According to r2SCAN meta-GGA, tetragonal AgIn5Se8 (space group P-42m) has a density ρ of 5.35 g/cm^3, an energy above the lowest-energy combination of other phases of 1 meV/atom and a cohesive energy Ec of 3.15 eV/atom.
At the r2SCAN+rVV10 level, olivine-type NaGdGeO4 shows a density ρ of 5.34 g/cm^3, an energy above the lowest-energy combination of other phases of -23 meV/atom and a cohesive energy Ec of 5.66 eV/atom.
According to r2SCAN+rVV10, triclinic CsLuHf2O6 (space group P-1) has a density ρ of 7.34 g/cm^3, an energy above the lowest-energy combination of other phases of 42 meV/atom and a cohesive energy Ec of 7.10 eV/atom.
At the r2SCAN+rVV10 level, trigonal Rb2TlCl3 (space group P-3m1) shows a density ρ of 4.66 g/cm^3, an energy above the lowest-energy combination of other phases of 2 meV/atom and a cohesive energy Ec of 3.25 eV/atom.
According to DFT (PBE), hexagonal RbTaF6 (space group P6_322) has a density ρ of 3.38 g/cm^3, an energy above the lowest-energy combination of other phases of 1 meV/atom and a cohesive energy Ec of 5.26 eV/atom.
At the r2SCAN+U level, O3-NaCrO2 (space group R-3m) shows a density ρ of 4.37 g/cm^3 and an energy above the lowest-energy combination of other phases of -164 meV/atom.
At the DFT (PBE) level, tetragonal AgBSe2 (space group I-42d) shows a density ρ of 5.89 g/cm^3, an energy above the lowest-energy combination of other phases of 55 meV/atom and a cohesive energy Ec of 3.57 eV/atom.
According to r2SCAN meta-GGA, cubic CaAcTl2 (space group Fm-3m) has a density ρ of 8.67 g/cm^3, an energy above the lowest-energy combination of other phases of 2 meV/atom, a cohesive energy Ec of 2.96 eV/atom and a DOS at the Fermi level of 0.73 per eV per atom.
At the r2SCAN meta-GGA level, cubic SrCa (space group Fd-3m) shows a density ρ of 2.14 g/cm^3, an energy above the lowest-energy combination of other phases of 28 meV/atom, a cohesive energy Ec of 1.91 eV/atom and a DOS at the Fermi level of 0.89 per eV per atom.
At the r2SCAN meta-GGA level, cubic TiCu2Zn (space group Fm-3m) shows a density ρ of 7.64 g/cm^3, an energy above the lowest-energy combination of other phases of -24 meV/atom, a cohesive energy Ec of 3.68 eV/atom and a DOS at the Fermi level of 0.39 per eV per atom.
According to r2SCAN+rVV10, trigonal CsPb2CoO6 (space group P-31m) has a density ρ of 6.18 g/cm^3, an energy above the lowest-energy combination of other phases of 35 meV/atom and a cohesive energy Ec of 4.16 eV/atom.
At the r2SCAN meta-GGA level, rhombohedral K2FeIO6 (space group R-3m) shows a density ρ of 4.45 g/cm^3, an energy above the lowest-energy combination of other phases of 33 meV/atom and a cohesive energy Ec of 3.69 eV/atom.